Computed values

Compound  Space group  Functional  Result
Rb2NiPdF6  R-3m  r²SCAN+U  volume of the unit cell (hexagonal axes, Z = 6) 934.8 Å³; volume per atom 15.58 Å³
Ge$_3$Si$_3$Sn$_2$  P3m1  MACE-MPA-0 (machine-learned potential)  volume of the unit cell 199.7 Å³; number of formula units Z 1
Al$_2$InLaN$_4$  I$\bar{4}$  MS1  volume of the unit cell 222.5 Å³; number of formula units Z 2
Cu$_2$O$_4$Ra  I4$_1$/a  r2SCAN  volume of the unit cell 389.8 Å³; number of atoms in the cell 28
BrClHNa  Cm  PBEsol  volume of the unit cell 202.2 Å³; number of atoms in the cell 8; volume per atom 25.27 Å³
As$_5$Ga$_2$In$_4$P  Cm  PBE  volume of the unit cell (24 atoms) 654.8 Å³
ordered GaP$_{0.8}$Sb$_{0.2}$  I$\bar{4}$m2  HSE06  volume of the unit cell 438.7 Å³; number of atoms in the cell 20
Cl$_6$CsRbS  I$\bar{4}$m2  PET-MAD-S 1.6 (machine-learned potential)  volume of the unit cell 520.0 Å³; number of formula units Z 2; volume per atom 28.89 Å³